DFT results

monoclinic C3S6Ta6Y [C2/m] by r2SCAN meta-GGA => colour CIELAB (L*) 64, colour CIELAB (a*) 2, colour CIELAB (b*) 1, colour CIELAB (C*) 2
SrNi2In5 [Immm] by r2SCAN meta-GGA => colour CIELAB (L*) 78, colour CIELAB (a*) 4, colour CIELAB (b*) -2, colour CIELAB (C*) 5
tetragonal Ca-Au-Al compound CaAuAl [P4/nmm] by r2SCAN meta-GGA => colour CIELAB (L*) 81, colour CIELAB (a*) -1, colour CIELAB (b*) -5, colour CIELAB (C*) 5
Y3ZrSb5 [P63/mcm] by r2SCAN+rVV10 => colour CIELAB (L*) 79, colour CIELAB (a*) -2, colour CIELAB (b*) 4, colour CIELAB (C*) 4
monoclinic MgSc2Hf3N6 (magnesium scandium hafnium nitride) [C2/m] by r2SCAN meta-GGA => colour CIELAB (L*) 45, colour CIELAB (a*) 60, colour CIELAB (b*) 9, colour CIELAB (C*) 61
tetragonal ordered W0.8Mo0.2Cr [P4/mmm] by r2SCAN meta-GGA => colour CIELAB (L*) 81, colour CIELAB (a*) -1, colour CIELAB (b*) -1, colour CIELAB (C*) 1
tetragonal Sr2Cu3GaGe4 (strontium copper gallium germanide) [P-4m2] by r2SCAN meta-GGA => colour CIELAB (L*) 74, colour CIELAB (a*) 0.00, colour CIELAB (b*) -3, colour CIELAB (C*) 3
tetragonal AsCuLaP [I4/mmm] by r2SCAN meta-GGA => colour CIELAB (L*) 70, colour CIELAB (a*) 4, colour CIELAB (b*) -3, colour CIELAB (C*) 5
cubic Ba2YHfO6 (barium yttrium hafnium oxide) [Fm-3m] by r2SCAN meta-GGA => colour CIELAB (L*) 32, colour CIELAB (a*) 1, colour CIELAB (b*) -5, colour CIELAB (C*) 5
tetragonal Zr-Pt-Al compound Zr2Pt2Al [P4/mbm] by r2SCAN meta-GGA => colour CIELAB (L*) 78, colour CIELAB (a*) 1, colour CIELAB (b*) 1, colour CIELAB (C*) 1
monoclinic Y-Mg-Pd compound YMg11Pd [C2/m] by r2SCAN meta-GGA => colour CIELAB (L*) 87, colour CIELAB (a*) 0.00, colour CIELAB (b*) -3, colour CIELAB (C*) 3
orthorhombic Ag-Au-In compound Ag2Au3In [Cmmm] by r2SCAN meta-GGA => colour CIELAB (L*) 90, colour CIELAB (a*) -3, colour CIELAB (b*) 8, colour CIELAB (C*) 9
cubic V-Co-Ni-Zn compound VCoNiZn [F-43m] by r2SCAN meta-GGA => colour CIELAB (L*) 80, colour CIELAB (a*) 2, colour CIELAB (b*) -6, colour CIELAB (C*) 6
monoclinic Sc-Pd-Au compound ScPdAu6 [C2/m] by r2SCAN meta-GGA => colour CIELAB (L*) 76, colour CIELAB (a*) 2, colour CIELAB (b*) -3, colour CIELAB (C*) 3
monoclinic Ag-Au-Sn compound Ag3Au3Sn2 [C2/m] by r2SCAN meta-GGA => colour CIELAB (L*) 87, colour CIELAB (a*) 0.00, colour CIELAB (b*) 1, colour CIELAB (C*) 1
orthorhombic As2CNb4 [Pbam] by r2SCAN meta-GGA => colour CIELAB (L*) 78, colour CIELAB (a*) -1, colour CIELAB (b*) 4, colour CIELAB (C*) 4